Al7InN8 [Cm, no. 8] by r²SCAN => phonon entropy Sph(50 K) 5 J/(mol K), phonon entropy Sph(100 K) 27 J/(mol K), phonon entropy Sph(200 K) 101 J/(mol K), phonon entropy Sph(298 K) 182 J/(mol K), phonon entropy Sph(600 K) 397 J/(mol K), phonon entropy Sph(1000 K) 584 J/(mol K)
La2Cu3InSn4 [P-4m2] by r²SCAN => E_hull 35 meV atom⁻¹, atomisation energy per atom 3.96 eV atom⁻¹, N(EF) 0.16 per eV per atom, unrenormalized Sommerfeld coefficient γ0 3.8 mJ/(mol K²), mass per unit volume 7.66 g/cc, formation energy with SOC -0.464 eV atom⁻¹
Ga2SrSe4 [Cccm, no. 66] by r²SCAN+rVV10 => phonon entropy Sph(50 K) 37.1 J/(mol K), phonon entropy Sph(100 K) 101.5 J/(mol K), phonon entropy Sph(200 K) 198.8 J/(mol K), phonon entropy Sph(298 K) 263.2 J/(mol K), phonon entropy Sph(600 K) 382.2 J/(mol K), phonon entropy Sph(1000 K) 470.4 J/(mol K)
Sr2(CO3)2Cl [C2/m] by r²SCAN => E_hull 81 meV atom⁻¹, atomisation energy per atom 5.55 eV atom⁻¹, N(EF) 0.57 per eV per atom, unrenormalized Sommerfeld coefficient γ0 14.9 mJ/(mol K²), mass per unit volume 3.46 g/cc